Calculations on p-type conduction in SrAlSi5O2N7 (P1) with HSE06 + spin-orbit coupling yield a thermopower S with 1e+18 carriers/cm³ at 900 K of 738 uV/K, a thermopower S with 1e+19 carriers/cm³ at 900 K of 540 uV/K, a thermopower S with 1e+20 carriers/cm³ at 900 K of 343 uV/K and a thermopower S with 1e+21 carriers/cm³ at 900 K of 154 uV/K.
Calculations on p-type conduction in silver aluminum selenide (AgAlSe2) (P4_2/m) with r²SCAN + spin-orbit coupling yield a thermopower S with 1e+18 carriers/cm³ at 900 K of 681 uV/K, a thermopower S with 1e+19 carriers/cm³ at 900 K of 483 uV/K, a thermopower S with 1e+20 carriers/cm³ at 900 K of 289 uV/K and a thermopower S with 1e+21 carriers/cm³ at 900 K of 124 uV/K.
With HSE06 + spin-orbit coupling, we obtain for conduction electrons in PbZrO4 (I4_1/a) a thermopower S with 1e+18 carriers/cm³ at 900 K of -536 uV/K, a thermopower S with 1e+19 carriers/cm³ at 900 K of -340 uV/K and a thermopower S with 1e+20 carriers/cm³ at 900 K of -161 uV/K.
With HSE06 + spin-orbit coupling, we obtain for holes in diaspore (AlO(OH)) (Pnma) a thermopower S with 1e+18 carriers/cm³ at 900 K of 791 uV/K, a thermopower S with 1e+19 carriers/cm³ at 900 K of 593 uV/K, a thermopower S with 1e+20 carriers/cm³ at 900 K of 395 uV/K and a thermopower S with 1e+21 carriers/cm³ at 900 K of 207 uV/K.
Calculations on electrons in Ca3Si9B36C (R3m) with HSE06 + spin-orbit coupling yield a thermopower S with 1e+18 carriers/cm³ at 900 K of -600 uV/K, a thermopower S with 1e+19 carriers/cm³ at 900 K of -402 uV/K, a thermopower S with 1e+20 carriers/cm³ at 900 K of -210 uV/K and a thermopower S with 1e+21 carriers/cm³ at 900 K of -77 uV/K.
With HSE06 hybrid DFT, we obtain for electrons in LiDyGe (P-62m) a thermopower S with 1e+18 carriers/cm³ at 900 K of -28 uV/K, a thermopower S with 1e+19 carriers/cm³ at 900 K of -31 uV/K, a thermopower S with 1e+20 carriers/cm³ at 900 K of -54 uV/K and a thermopower S with 1e+21 carriers/cm³ at 900 K of -36 uV/K.
Calculations on conduction electrons in ordered Mg0.5Zn0.5Se (Pmn2_1) with r²SCAN + spin-orbit coupling yield a thermopower S with 1e+18 carriers/cm³ at 900 K of -420 uV/K, a thermopower S with 1e+19 carriers/cm³ at 900 K of -229 uV/K and a thermopower S with 1e+20 carriers/cm³ at 900 K of -83 uV/K.
With HSE06 + spin-orbit coupling, we obtain for conduction electrons in cubic rubidium telluride a thermopower S with 1e+18 carriers/cm³ at 900 K of -487 uV/K, a thermopower S with 1e+19 carriers/cm³ at 900 K of -292 uV/K and a thermopower S with 1e+20 carriers/cm³ at 900 K of -120 uV/K.
With r²SCAN + spin-orbit coupling, we obtain for holes in LiGaCl4 (P21/c) (remark: The holes are so heavy that they may hop rather than move in bands, which the calculation assumes) a thermopower S with 1e+18 carriers/cm³ at 900 K of 850 uV/K, a thermopower S with 1e+19 carriers/cm³ at 900 K of 651 uV/K, a thermopower S with 1e+20 carriers/cm³ at 900 K of 453 uV/K and a thermopower S with 1e+21 carriers/cm³ at 900 K of 255 uV/K.
Calculations on p-type conduction in ScTaCo2Sb2 (Pmn2_1) with r²SCAN + spin-orbit coupling (remark: The undoped crystal's own electrons and holes change the coefficient by 10 μV/K or more up to 10¹⁹ per cm³ at 900 K, and the second set's often at heavier doping and lower temperature too. Those values hang on the gap, and on giving electrons and holes the same relaxation time. HSE06 gives these bands a gap of 1.21 eV) yield a thermopower S with 1e+18 carriers/cm³ at 900 K of 102 uV/K, a thermopower S with 1e+19 carriers/cm³ at 900 K of 512 uV/K, a thermopower S with 1e+20 carriers/cm³ at 900 K of 352 uV/K and a thermopower S with 1e+21 carriers/cm³ at 900 K of 187 uV/K.
With r²SCAN + spin-orbit coupling, we obtain for p-type conduction in GaSnF5 (C2/c) a thermopower S with 1e+18 carriers/cm³ at 900 K of 828 uV/K, a thermopower S with 1e+19 carriers/cm³ at 900 K of 630 uV/K, a thermopower S with 1e+20 carriers/cm³ at 900 K of 431 uV/K and a thermopower S with 1e+21 carriers/cm³ at 900 K of 230 uV/K.
With HSE06 + spin-orbit coupling, we obtain for conduction electrons in Ba3ZnPtO6 (R-3c) (remark: The electrons are so heavy that they may hop rather than move in bands, which the calculation assumes) a thermopower S with 1e+18 carriers/cm³ at 900 K of -863 uV/K, a thermopower S with 1e+19 carriers/cm³ at 900 K of -665 uV/K, a thermopower S with 1e+20 carriers/cm³ at 900 K of -467 uV/K and a thermopower S with 1e+21 carriers/cm³ at 900 K of -269 uV/K.
With r²SCAN + spin-orbit coupling, we obtain for conduction electrons in silicon diselenide (SiSe2) (P2_1/c) a thermopower S with 1e+18 carriers/cm³ at 900 K of -713 uV/K, a thermopower S with 1e+19 carriers/cm³ at 900 K of -515 uV/K, a thermopower S with 1e+20 carriers/cm³ at 900 K of -317 uV/K and a thermopower S with 1e+21 carriers/cm³ at 900 K of -129 uV/K.
Calculations on holes in Sc2(SeO3)3 (P63/m) with HSE06 + spin-orbit coupling (remark: The holes are so heavy that they may hop rather than move in bands, which the calculation assumes) yield a thermopower S with 1e+18 carriers/cm³ at 900 K of 833 uV/K, a thermopower S with 1e+19 carriers/cm³ at 900 K of 635 uV/K, a thermopower S with 1e+20 carriers/cm³ at 900 K of 436 uV/K and a thermopower S with 1e+21 carriers/cm³ at 900 K of 236 uV/K.
With r²SCAN + spin-orbit coupling, we obtain for p-type conduction in KSn2Cl5 (I4/mcm) a thermopower S with 1e+18 carriers/cm³ at 900 K of 753 uV/K, a thermopower S with 1e+19 carriers/cm³ at 900 K of 555 uV/K, a thermopower S with 1e+20 carriers/cm³ at 900 K of 356 uV/K and a thermopower S with 1e+21 carriers/cm³ at 900 K of 159 uV/K.
With HSE06 + spin-orbit coupling, we obtain for conduction electrons in C9H6O7Sr (P-1) (remark: The electrons are so heavy that they may hop rather than move in bands, which the calculation assumes) a thermopower S with 1e+18 carriers/cm³ at 900 K of -729 uV/K, a thermopower S with 1e+19 carriers/cm³ at 900 K of -530 uV/K, a thermopower S with 1e+20 carriers/cm³ at 900 K of -331 uV/K and a thermopower S with 1e+21 carriers/cm³ at 900 K of -121 uV/K.
Calculations on p-type conduction in C54 RuAl2 with r²SCAN + spin-orbit coupling (remark: The undoped crystal's own electrons and holes change the coefficient by 10 μV/K or more up to 10¹⁸ per cm³ at 300 K, up to 10¹⁹ at 600 K and up to 10¹⁹ at 900 K, and the second set's often at heavier doping and lower temperature too. Those values hang on the gap, and on giving electrons and holes the same relaxation time. HSE06 gives these bands a gap of 0.58 eV) yield a thermopower S with 1e+18 carriers/cm³ at 900 K of 76 uV/K, a thermopower S with 1e+19 carriers/cm³ at 900 K of 93 uV/K and a thermopower S with 1e+20 carriers/cm³ at 900 K of 105 uV/K.
With HSE06 + spin-orbit coupling, we obtain for electrons in BiInSeS2 (P21/m) a thermopower S with 1e+18 carriers/cm³ at 900 K of -571 uV/K, a thermopower S with 1e+19 carriers/cm³ at 900 K of -377 uV/K, a thermopower S with 1e+20 carriers/cm³ at 900 K of -194 uV/K and a thermopower S with 1e+21 carriers/cm³ at 900 K of -57 uV/K.
With HSE06 + spin-orbit coupling, we obtain for conduction electrons in GeAs4Se7 (P-3m1) a thermopower S with 1e+18 carriers/cm³ at 900 K of -225 uV/K, a thermopower S with 1e+19 carriers/cm³ at 900 K of -304 uV/K, a thermopower S with 1e+20 carriers/cm³ at 900 K of -183 uV/K and a thermopower S with 1e+21 carriers/cm³ at 900 K of -123 uV/K.
Calculations on conduction electrons in HfRh3B (Pm-3m) with r²SCAN + spin-orbit coupling (remark: The undoped crystal's own electrons and holes change the coefficient by 10 μV/K or more up to 10¹⁹ per cm³ at 300 K, up to 10²⁰ at 600 K and up to 10²⁰ at 900 K, and the second set's often at heavier doping and lower temperature too. Those values hang on the gap, and on giving electrons and holes the same relaxation time. r2SCAN usually makes a gap too narrow. HSE06 gives these bands a gap of 0.11 eV) yield a thermopower S with 1e+18 carriers/cm³ at 900 K of -21 uV/K, a thermopower S with 1e+19 carriers/cm³ at 900 K of -25 uV/K and a thermopower S with 1e+20 carriers/cm³ at 900 K of -63 uV/K.
Calculations on electrons in Bi4Se5S (C2/m) with HSE06 + spin-orbit coupling yield a thermopower S with 1e+18 carriers/cm³ at 900 K of -106 uV/K, a thermopower S with 1e+19 carriers/cm³ at 900 K of -112 uV/K and a thermopower S with 1e+20 carriers/cm³ at 900 K of -132 uV/K.
With r²SCAN + spin-orbit coupling, we obtain for p-type conduction in Sr6ZrO8 (Fm-3m) a thermopower S with 1e+18 carriers/cm³ at 900 K of 890 uV/K, a thermopower S with 1e+19 carriers/cm³ at 900 K of 692 uV/K, a thermopower S with 1e+20 carriers/cm³ at 900 K of 494 uV/K and a thermopower S with 1e+21 carriers/cm³ at 900 K of 297 uV/K.
Calculations on p-type conduction in SrYAgS3 (C2/m) with r²SCAN + spin-orbit coupling yield a thermopower S with 1e+18 carriers/cm³ at 900 K of 609 uV/K, a thermopower S with 1e+19 carriers/cm³ at 900 K of 418 uV/K, a thermopower S with 1e+20 carriers/cm³ at 900 K of 220 uV/K and a thermopower S with 1e+21 carriers/cm³ at 900 K of 44 uV/K.
Calculations on p-type conduction in NaNbN2 (R-3m) with r²SCAN + spin-orbit coupling yield a thermopower S with 1e+18 carriers/cm³ at 900 K of 725 uV/K, a thermopower S with 1e+19 carriers/cm³ at 900 K of 534 uV/K, a thermopower S with 1e+20 carriers/cm³ at 900 K of 341 uV/K and a thermopower S with 1e+21 carriers/cm³ at 900 K of 176 uV/K.